First-principles data

Crystal, Symmetry, Theory, "Unit cell volume (hexagonal axes, 30 atoms) [Å³]"
HfBi2SrO6, #146, SCAN, 464.2